Computed values

crystal & space group & theory & result \\
\hline
Ca$_3$Co$_2$Te$_2$O$_{12}$ & P1 & r2SCAN+U & number of electrons in occupied 3d states per Co atom 6.8; normalized first moment of the occupied Co 3d projected density of states about the VBM -4.64 eV; number of electrons in occupied 5s states per Te atom 0.7; normalized first moment of the occupied Te 5s projected density of states about the VBM -9.49 eV; number of electrons in occupied 5p states per Te atom 1.2; normalized first moment of the occupied Te 5p projected density of states about the VBM -5.37 eV \\
Ba$_2$Mg$_3$Ag$_2$ & C2/m & DFT-r2SCAN & number of electrons in occupied 5p states per Ba atom 6.0; centre of gravity of the occupied Ba 5p states with respect to the Fermi energy -14.13 eV; number of electrons in occupied 4d states per Ag atom 9.9; centre of gravity of the occupied Ag 4d states with respect to the Fermi energy -5.08 eV \\
Ag$_2$HgGeSe$_4$ & I$\bar{4}$2m & r2SCAN+rVV10 & number of electrons in occupied 4p states per Ge atom 2.2; number of electrons in occupied 4p states per Se atom 4.7; centre of gravity of the occupied Se 4p states with respect to the Fermi energy -3.02 eV \\